First-principles data

Calculations on Ni14GaP [P4/mmm] with r2SCAN yield a states at the Fermi level of 1.19 per eV per atom.

With r2SCAN, we obtain for ThCu2Ba2S5 [C2/m, #12] an energy above hull of 0.0 meV/atom, a cohesive energy of 5.07 eV/atom, a density of 5.49 g/cm³ and a formation energy with spin-orbit coupling of -1.813 eV/atom.

Calculations on Sn2InCo [Cm, #8] with r2SCAN yield a density of 7.98 g/cm³, an energy above competing phases of 47 meV/atom, a cohesive energy of 3.37 eV/atom and a states at Fermi level of 0.31 per eV per atom.

With r2SCAN, we obtain for PaYGe2O8 [I-4m2, #119] a field gradient Vzz (Y) of 5.69 ×10²¹ V/m², a field gradient's asymmetry (Y) of 0.00, a field gradient Vzz (Pa) of -1.17 ×10²¹ V/m² and a field gradient's asymmetry (Pa) of 0.00.

Calculations on a vacancy on the selenium sublattice in bulk Janus 2H-molybdenum sulfide selenide with r2SCAN+rVV10 with HSE06 band edges yield a unpaired electrons (charge 0) of 0.00 and a unpaired electrons (charge -1) of 1.

Calculations on AlRu3Nb2 [Cmmm, #65] with r2SCAN yield a mean interband ε2 from 800 to 2500 nm of 29.

With HSE06 + spin-orbit coupling, we obtain for electron transport in ZnO (zinc oxide) [P63mc, #186] a Seebeck coefficient at 300 K (doping 1e+18 per cm³) of -314 μV/K, a Seebeck coefficient at 300 K (doping 1e+19 per cm³) of -137 μV/K and a Seebeck coefficient at 300 K (doping 1e+20 per cm³) of -35 μV/K.

Calculations on mobile holes (h⁺) in Cu2Y2O2TeSe [P4mm, #99] with HSE06 + spin-orbit coupling yield a Seebeck coefficient at 900 K (doping 1e+18 per cm³) of 733 μV/K, a Seebeck coefficient at 900 K (doping 1e+19 per cm³) of 535 μV/K, a Seebeck coefficient at 900 K (doping 1e+20 per cm³) of 342 μV/K and a Seebeck coefficient at 900 K (doping 1e+21 per cm³) of 158 μV/K.

Calculations on Co4Tb2Ba2O11 [P2, #3] with r2SCAN+U yield an elastic constant (C46) of -0.8 GPa.

Calculations on ordered In0.125Ga0.875N [Cm, #8] with r2SCAN yield an energy of formation of -0.6 eV per atom.

With r2SCAN, we obtain for HgAs2O6 [P-31m, #162] a quadrupole coupling size (O) of 7.94 MHz and a highest NQR line (O) of 2.27 MHz.

Calculations on CrNiBi2O6 [P21/c, #14] with r2SCAN+U yield a states at Fermi level with spin-orbit coupling of 0.20 per eV per atom.

With r2SCAN+rVV10, we obtain for Cs4TlCa3Br12 [Im-3m] a nearest neighbours (Ca–Br) of 2.81 Å, a nearest neighbours (Tl–Br) of 2.88 Å and a nearest neighbours (Cs–Br) of 4.02 Å.

Calculations on YBi2S4Cl [C2/m, #12] (at 1.5 GPa) with PBEsol yield a volume of 23 Å³ per atom.

Calculations on AuCu3Ba2Sb4 [P-4m2, #115] with r2SCAN yield a plasma frequency of 4.32 eV, a rms Fermi velocity of 7.14 ×10⁵ m/s, a resistivity times mean free path of 20.4 ×10⁻¹⁶ Ω m², a lowest plasma frequency of 2.18 eV, a highest plasma frequency of 5.06 eV and a resistivity times mean free path along best axis of 15.3 ×10⁻¹⁶ Ω m².

Calculations on Cu2Sr2TeO6Br2 [P21/c, #14] with r2SCAN yield a rms displacement along one axis at 0 K (Sr) of 0.046 Å, a rms displacement along one axis at 0 K (Cu) of 0.041 Å, a rms displacement along one axis at 0 K (Te) of 0.030 Å, a rms displacement along one axis at 0 K (Br) of 0.052 Å and a rms displacement along one axis at 0 K (O) of 0.055 Å.

With r2SCAN+rVV10, we obtain for Ba2LaGaSe5 [P-1] a shear modulus of 19.4 GPa, a Young's modulus of 49.3 GPa, a Poisson ratio of 0.27, a density of 5.32 g/cm³, a hydrostatic bulk modulus of 35.8 GPa and a universal anisotropy index of 0.44.

Calculations on boron at the gallium position in O-In-Ga-Zn glass (14.3 at.% In, 14.3 at.% Ga and 14.3 at.% Zn, balance O) (mean over sites) with r2SCAN (remark: the same calculation in HSE06 failed its lab check; a learned potential made the glass) yield a transition level above valence band (+1/0) of -0.13 eV.

Calculations on ordered W0.5Mo0.5Se1.5Te0.5 [P3m1, #156] with r2SCAN+D3(BJ) yield a lowest optical phonon at the zone centre (negative if imaginary) of 23.62 cm⁻¹.

With r2SCAN + spin-orbit coupling, we obtain for electron transport in La2CaTe4 [I-42d, #122] a Seebeck coefficient at 300 K (doping 1e+18 per cm³) of -424 μV/K, a Seebeck coefficient at 300 K (doping 1e+19 per cm³) of -238 μV/K, a Seebeck coefficient at 300 K (doping 1e+20 per cm³) of -131 μV/K and a Seebeck coefficient at 300 K (doping 1e+21 per cm³) of -74 μV/K.

With r2SCAN, we obtain for V2TiSrO8 [C2/c, #15] a quadrupole coupling size (Ti) of 15.2 MHz, a highest NQR line (Ti) of 3.17 MHz, a field gradient Vzz (V) of 1.67 ×10²¹ V/m², a field gradient's asymmetry (V) of 0.40, a quadrupole coupling size (V) of 2.10 MHz and a highest NQR line (V) of 0.443 MHz.

Calculations on In2Ni3Sb [Cmcm, #63] with r2SCAN yield a shear modulus of 43 GPa and a Young's modulus of 115 GPa.

Calculations on the (001) face of Ti2HfN [C2/m, #12] with the study of adsorption in HSE06 (starting from r2SCAN's structures) yield an adsorption energy of H by HSE06 of -1.56 eV, an adsorption energy of N by HSE06 of -3.31 eV and an adsorption energy of H less that of N by HSE06 of 1.755 eV.

Calculations on Ga3PtRhSc3Ge [P-6, #174] with r2SCAN yield an interband ε2 (0.5 eV) of 26, an interband ε2 (0.75 eV) of 26, an interband ε2 (1 eV) of 28, an interband ε2 (1.25 eV) of 20, an interband ε2 (1.5 eV) of 25 and an interband ε2 (2 eV) of 22.

Calculations on Na3YSc2S6 [C2/m] with r2SCAN yield an energy above hull of 8 meV/atom, a cohesive energy of 4.81 eV/atom and a density of 2.90 g/cm³.

With r2SCAN, we obtain for IrV2Nb [P42/mmc, #131] a colour CIELAB (L*) of 85, a colour CIELAB (a*) of -1, a colour CIELAB (b*) of 3 and a colour CIELAB (C*) of 3.

Calculations on monolayer antimonene on TiC(100) with r2SCAN+rVV10 yield a unrelaxed work of separation of 0.574 J/m², a spacing of 2.81 Å, a work function of the contact of 4.63 eV and a change of vacuum level on adding the sheet of -0.329 eV.

With r2SCAN + spin-orbit coupling, we obtain for electron transport in Ag2IF·H2O [P21, #4] a Seebeck coefficient at 600 K (doping 1e+18 per cm³) of -423 μV/K, a Seebeck coefficient at 600 K (doping 1e+19 per cm³) of -231 μV/K and a Seebeck coefficient at 600 K (doping 1e+20 per cm³) of -82 μV/K.

Calculations on PbZr3Ba4O12 [Im-3m, #229] (-1.6% uniaxial strain along [111]) with PBEsol yield a volume of 15 Å³ per atom.

With r2SCAN+rVV10 shifted to the HSE06 gap, we obtain for C22H26N4O4 [P-1, #2] a refractive index at long wavelengths of 1.69, an electronic permittivity of 2.85, a refractive index at 589 nm of 1.72, a birefringence at long wavelengths of 0.174, a birefringence at 589 nm of 0.188 and a Abbe number of 36.

Calculations on mobile holes (h⁺) in VOF3 (vanadium(V) oxyfluoride) [P21/c, #14] with HSE06 + spin-orbit coupling (remark: The holes are so heavy that they may hop rather than move in bands, which the calculation assumes) yield a Seebeck coefficient at 300 K (doping 1e+18 per cm³) of 813 μV/K, a Seebeck coefficient at 300 K (doping 1e+19 per cm³) of 615 μV/K, a Seebeck coefficient at 300 K (doping 1e+20 per cm³) of 417 μV/K and a Seebeck coefficient at 300 K (doping 1e+21 per cm³) of 218 μV/K.

Calculations on SrLi4P2 [R-3m, #166] (at 600 K) with r2SCAN yield a frequency below which heat is carried in 100 nm grains (50%) of 81 cm-1 and a frequency below which heat is carried in 100 nm grains (90%) of 241 cm-1.